Calculated properties

Task: estimate the r2SCAN+D3(BJ) result for GaB3N4 (space group Imm2, No. 44).
Answer: volume of the conventional unit cell 166.8 Å³ and number of atoms in the cell 16

Q: What does PW91 give for δ-WN (space group P-6m2, No. 187)?
A: The cell volume is 20.65 Å³ and the number of formula units Z is 1.